| Crystal | Space group | Case | Functional | Remark | Result | measured |
|---|---|---|---|---|---|---|
| orthorhombic P₄Sr₃ | Fdd2 | Si atom occupying a P lattice site (SiP), site multiplicity 16, Wyckoff letter b, coordinates 0.08, 0.5, 1.0 | r2SCAN+rVV10 with HSE06 band edges | - | no-phonon line energy for hole trapping by the defect in charge state -1 0.86 eV; reorganisation energy λ for hole capture by a centre of charge -1 0.26 eV; average phonon energy for hole capture in charge state -1 30 meV; lower limit on the Huang–Rhys factor for hole capture by a center of charge -1 8.6; classical activation energy for non-radiative capture of a hole by the defect with charge -1 0.35 eV; peak emission energy E_em for hole capture at charge -1 (if radiative) 0.61 eV | - |
| orthorhombic Nb₃Ru₅ | Cmmm | - | r²SCAN | - | free-carrier plasma frequency 4.49 eV; rms band velocity at the Fermi level 4.44 ×10⁵ m/s; ρ_0λ product 11.6 ×10⁻¹⁶ Ω m²; min. plasma freq. 4.11 eV; largest intraband plasma frequency 4.70 eV; resistivity–mean free path product along the best axis 10.4 ×10⁻¹⁶ Ω m² | - |
| hexagonal MoGe₂ (molybdenum digermanide) | P6₂22 | - | r²SCAN | - | mass per unit volume 8.876 g/cm³; mean nearest-neighbour distance 2.648 Å; lattice parameter a 4.807 Å; unit cell dimension c 6.767 Å; average of the 10 shortest interatomic distances from the Mo site 2.725 Å | MoGe2 (β, MoSi2 type, I4/mmm): density = 8.91 g/cm³ (calculated from X-ray cell) |
| triclinic KNi₂O₄ | P-1 | - | r2SCAN+U | - | computed direct band gap 1.02 eV | - |
| BiSnBS4 | P21 | S vacancy, site 2a at 0.1 0.48 0.92 | r2SCAN+rVV10 with HSE06 band edges | further charges may be stable | (2+/+) charge transition level above the VBM 0.75 eV; (2+/+) charge transition level below the CBM 1.30 eV; (+/0) charge transition level above the VBM 0.82 eV; (+/0) charge transition level below the CBM 1.24 eV | - |
| NbSiP | P4/nmm | (101) surface, ending in P over Si | r²SCAN | - | surface energy σ 2.0 J m-2 | - |
| monoclinic IrMg₂O₄ | P2/m | - | SCAN+rVV10 | - | average DOS within approximately ±0.2 eV of the Fermi level 0.196 states/eV per atom; spin polarization near the Fermi level -70.13 %; maximum site-projected spin moment 0.554 μB | - |
| Al8C3N4 | R-3m | - | r2SCAN + spin-orbit coupling | The undoped crystal's own electrons and holes change the coefficient by 10 μV/K or more up to 10²¹ per cm³ at 300 K, up to 10²¹ at 600 K and up to 10²¹ at 900 K, and the second set's often at heavier doping and lower temperature too. Those values, of which some even have their sign reversed, hang on the overlap, and on giving electrons and holes the same relaxation time. r2SCAN can close a real gap. HSE06 gives these bands no gap | conductivity-to-relaxation-time ratio (undoped, a direction, 300 K) 120 ×10¹⁸ per Ω m s; conductivity-to-relaxation-time ratio (undoped, a direction, 600 K) 110 ×10¹⁸ per Ω m s; conductivity-to-relaxation-time ratio (undoped, a direction, 900 K) 120 ×10¹⁸ per Ω m s | - |
| Bi4Cu4S9 | Pnma | Br on S's site, site 4c at 0.03 0.25 0.88, in the growth that favours it most | r2SCAN with HSE06 band edges | further charges may be stable | defect formation energy of the +1 charge state for E_F at the valence band edge -0.26 eV; defect formation energy of the -1 charge state for E_F at the valence band edge 2.72 eV | - |
| orthorhombic BaGa₂Sb₂ | Pnma | (100) surface plane, top layer Sb, then Ga, from the bulk band edges | r2SCAN+rVV10 | - | surface IP 4.6 eV | - |
| tetragonal B₂Ir₅MnY₂ | P4/mbm | (311) surface plane | r²SCAN | - | electron work function 3.9 eV | - |
| monoclinic HfO2 | P21/c | Mg on Hf's site next to Sn on Hf's site | HSE | the host may rearrange around Mg_Hf–Sn_Hf(+1); a lower state of Mg_Hf–Sn_Hf(+1) may be missing | net spin magnetic moment m_s at defect charge +1 1 μB | - |
| Cu3PS4 | Pmn21 | +1.6% biaxial strain in the (001) plane | optB88-vdW | - | computed E_g (direct) 0.889 eV | - |
| tetragonal Ca₂GeP₃Pd₄ | P-4m2 | - | r²SCAN | - | reflectance dip wavelength 410 nm; reflectance at the dip 23 % | - |
| monoclinic AuBa₂P₃ | P2₁/c | - | r2SCAN+rVV10 | - | effective mass of electrons 0.80 m0 | - |
| YMnBO5 | P21/c | - | r2SCAN+U | - | maximum local magnetic moment 2.57 μB; saturation magnetization 0.00 T; E(lowest non-FM order) − E(FM) -10 meV per magnetic atom | - |
| tetragonal Al₂InPd₃ | P4/mmm | - | r²SCAN | - | absorption cross section per unit volume of a small sphere in water from 400 to 700 nm 29 μm²/μm³; absorption cross section per unit volume of a small sphere in water from 700 to 1350 nm 2.9 μm²/μm³ | - |
| SrZrO3/Ba0.5Sr0.5ZrO3 on SrZrO3(001) | - | - | a dielectric-dependent hybrid + spin-orbit coupling | this method failed a lab check: barrier for electrons | conduction band offset (second layer relative to the first layer) -0.379 eV | - |
| cubic Pd₇Ru | Fm-3m | - | r2SCAN + spin-orbit coupling | - | MCA constant 1.02 MJ/m³; magnetocrystalline anisotropy energy 0.76 meV per magnetic atom | - |
| cubic AcIK₂O₆ | Fm-3m | - | r²SCAN | - | energy separation between the two highest valence bands 0.00 eV | - |
| CdZn5SSe5 | Cm | +3.6% shear strain between [001] and [010] | r²SCAN | without LO-TO splitting | highest Γ-point phonon frequency 307 1/cm | - |
| tetragonal HgPd₂Sc₃ | P4/mmm | at the lattice parameters of Sc₃Cu₂Hg | HSE | - | computed energy band gap 0.0 eV | - |
| orthorhombic Co₅Ta | Cmmm | - | r²SCAN | - | zz component of the Ta electric-field-gradient tensor in its principal axis system -2.32 ×10²¹ V/m²; (V_xx − V_yy)/V_zz at the Ta site 0.47; magnitude of the Ta quadrupole coupling constant 178 MHz; highest nuclear quadrupole resonance frequency of tantalum 37.2 MHz | - |
| orthorhombic NiRuSi | Pnma | - | r²SCAN | - | zz component of the Ni electric-field-gradient tensor in its principal axis system 2.31 ×10²¹ V/m²; (V_xx − V_yy)/V_zz at the Ni site 0.30; magnitude of the Ni quadrupole coupling constant 9.06 MHz; highest nuclear quadrupole resonance frequency of nickel 4.60 MHz; zz component of the Ru electric-field-gradient tensor in its principal axis system 3.65 ×10²¹ V/m²; (V_xx − V_yy)/V_zz at the Ru site 0.73 | - |
| rhombohedral AsGaGe₂ | R3m | - | r²SCAN | - | E_form -0.2 eV/atom | - |
| rhombohedral O₈PdSn₃ | R-3m | - | r2SCAN+U+rVV10 | - | computed energy band gap 1.7 eV | - |
| tetragonal Cu₂HfMnS₄ | I-42m | - | r2SCAN and PBEsol+U | - | highest LO frequency of the IR-active modes 371 1/cm | - |
| tetragonal AlBNb₄ | P4/mcc | neutral interstitial N atom (Nᵢ), simulation box of 24 atoms | OFR2 | - | average DOS within approximately ±0.4 eV of the Fermi level 0.519 states/eV per atom | - |
| hexagonal C₂Hf₄PZn | P-6m2 | - | r²SCAN | - | N_5d(E_F) of Hf in states/(eV·Hf atom) 0.62; N_3d(E_F) of Zn in states/(eV·Zn atom) 0.023; N_2p(E_F) of C in states/(eV·C atom) 0.11; N_3p(E_F) of P in states/(eV·P atom) 0.22 | - |
| tetragonal Bi₂OS₂ | P4/nmm | - | rVV10 | - | lowest Γ-point phonon frequency excluding acoustic modes (imaginary reported as negative) 24.03 1/cm | - |
| trigonal STeZn₂ | P3m1 | ε = +3% along [11-20], all other strain components zero | GGA-PBEsol | - | lowest Γ-point phonon frequency excluding acoustic modes (imaginary reported as negative) 35.28 1/cm | - |
| tetragonal C₂H₂CaO₄ (calcium formate) | P4₃2₁2 | - | r2SCAN+rVV10 | - | ratio of bulk modulus to shear modulus 2.86; longitudinal sound velocity v_L 5.07 km s⁻¹; shear wave velocity 2.48 km s⁻¹; mean sound speed 2.78 km s⁻¹; Debye characteristic temperature 368 K; minimal lattice thermal conductivity (k_min) 1.1 W/(m·K) | - |